a Pm-3m ScAl3(110)/P-4m2 AlInAs2(112) [zincblende (110)] stack was studied in r2SCAN+rVV10 with HSE06 band edges (remark: this method failed a lab check: a barrier's change between two metals on one substrate), where its electron barrier height equals 0.784 eV and its hole barrier height equals 0.614 eV.
Within r2SCAN with HSE06 band edges, PdSi in contact with AlGaAs2(001) (remark: this method failed a lab check: a barrier's change between two contacts on one III–V crystal; this method failed a lab check: a barrier's change between two nitrides or other such compounds on Si or Ge) is found to have an electron barrier height of 1.03 eV and a hole barrier height of 0.71 eV.
Within r2SCAN+rVV10 with HSE06 band edges, the interface between Ru(0001) and orthorhombic perovskite-type CaZrO3(001) is found to have an electron barrier height of 1.90 eV.
Within r2SCAN+rVV10 with HSE06 band edges, a R-3m Bi(0001)/P-3m1 PtS2(0001) stack (remark: this method failed a lab check: a barrier's change between two metals on one substrate) is found to have an electron barrier height of 0.27 eV and a hole barrier height of 0.93 eV.
Within r2SCAN with HSE06 band edges, Co2Si on Si(001), with segregated As (remark: this method failed its lab check) is found to have an electron barrier height of 0.50 eV and a hole barrier height of 0.62 eV.
Within r2SCAN with HSE06 band edges, ErSi on Si(001), with segregated Ir (remark: this method failed its lab check; 4f levels left out) is found to have an electron barrier height of 0.52 eV and a hole barrier height of 0.60 eV.
TiN in contact with Ge(110) was studied in r2SCAN with HSE06 band edges (remark: this method failed its lab check), where its electron barrier height equals 0.72 eV and its hole barrier height equals -0.07 eV. Experimentally, TiN on Ge has a Schottky barrier for electrons of 0.18 eV (n-type, sputtered, annealed at 350 C, 1 nm Ti-Ge-N interlayer) and a Schottky barrier for holes of 0.5 eV (p-type, sputtered, annealed at 350 C, 1 nm Ti-Ge-N interlayer).
Ti in contact with GaP(100) was studied in r2SCAN with HSE06 band edges (remark: this method failed a lab check: a barrier's change between two contacts on one III–V crystal; this method failed a lab check: a barrier's change between two nitrides or other such compounds on Si or Ge), where its electron barrier height equals 1.06 eV and its hole barrier height equals 1.18 eV. When Ti on GaP is measured, the Schottky barrier for electrons is 1.12 eV (300 K) and the Schottky barrier for holes is 1.03 eV ((110) face, laterally homogeneous, image-force corrected, I/V).
Within r2SCAN+rVV10 with HSE06 band edges, a P63/mmc PtSb(10-11)/Fm-3m Li2Te(111) stack (remark: this method failed a lab check: a barrier's change between two metals on one substrate) is found to have an electron barrier height of 1.77 eV and a hole barrier height of 1.15 eV.
Within r2SCAN+rVV10 with HSE06 band edges, a Fm-3m Pt(111)/P63/mmc Al5C3N(0001) stack (remark: this method failed a lab check: a barrier's change between two metals on one substrate) is found to have an electron barrier height of 1.10 eV and a hole barrier height of 1.20 eV.
a P42/mnm RuO2(100)/P63/mmc Zr2N2S(0001) stack was studied in r2SCAN+rVV10 with HSE06 band edges (remark: this method failed a lab check: a barrier's change between two metals on one substrate), where its electron barrier height equals 0.809 eV and its hole barrier height equals 0.622 eV.
a P63/mmc Ru(10-10)/C2/m MgMoO4(110) stack was studied in r2SCAN+rVV10 with HSE06 band edges (remark: this method failed a lab check: a barrier's change between two metals on one substrate), where its electron barrier height equals 1.12 eV and its hole barrier height equals 3.99 eV.